Simulation summary

When a missing S atom (v_{S}) in orthorhombic FeS2 (in the growth limit that most favours this defect) is calculated with r2SCAN with HSE06 band edges, the defect formation energy at mid-gap is 2.87 eV.
We ran r2SCAN+rVV10 with HSE06 band edges on a missing Ga atom (v_{Ga}) in CuGaTeSe (Cc, No. 9) (in the growth limit that most favours this defect) (remark: further charges may be stable) and found that its defect formation energy at mid-gap is 1.22 eV.
We ran r2SCAN with HSE06 band edges on the H interstitial (H_{i}) in Zr3SiO8 (I-42m, No. 121) (in the growth limit that most favours this defect) and found that its defect formation energy at mid-gap is 1.13 eV.
We ran r2SCAN with HSE06 band edges on Sr on Y's site in SrYF5 (C2/c) (in the growth that favours it most) (remark: further charges may be stable) and found that its defect formation energy at mid-gap is -1.00 eV.
We ran r2SCAN+rVV10 with HSE06 band edges on O vacancy in Hg2GeO4 (Fddd) (in equilibrium with the phases into which the crystal would decompose) (remark: further charges may be stable) and found that its defect formation energy at mid-gap is 0.82 eV.
When a missing Al atom (v_{Al}) in Ag2Al2SeS3 (C2, No. 5) (in the growth limit that most favours this defect) is calculated with r2SCAN with HSE06 band edges, the defect formation energy at mid-gap is 2.70 eV.
We ran r2SCAN with HSE06 band edges on B on Sn's site in Ca2Sn (Pnma) (in the growth that favours it most) and found that its defect formation energy at mid-gap is 1.89 eV.
When interstitial O in MoTeO6 (R-3) (in equilibrium with the phases into which the crystal would decompose) is calculated with r2SCAN with HSE06 band edges, the defect formation energy at mid-gap is 1.96 eV.
We ran r2SCAN+rVV10 with HSE06 band edges on interstitial H in As2Se3 (P-1) (in the growth that favours it most) and found that its defect formation energy at mid-gap is 1.67 eV.
When a Li-for-Mg substitution (Li_{Mg}) in Mg2AsN3 (Cmc21, No. 36) (host decomposition products as atomic reservoirs) is calculated with r2SCAN with HSE06 band edges (remark: further charges may be stable), the defect formation energy at mid-gap is 1.57 eV.
We ran r2SCAN with HSE06 band edges on a praseodymium atom occupying an aluminum lattice site in Al1 N1 (F-43m, No. 216) (growth conditions giving the lowest defect formation energy) and found that its defect formation energy at mid-gap is 3.26 eV.
When a missing O atom (v_{O}) in Cd2ZnO3 (Imm2, No. 44) (Wyckoff site 2b, x = 0, y = 0.5, z = 0.72, growth conditions minimizing the defect formation energy) is calculated with r2SCAN with HSE06 band edges (remark: further charges may be stable), the defect formation energy at mid-gap is -0.63 eV.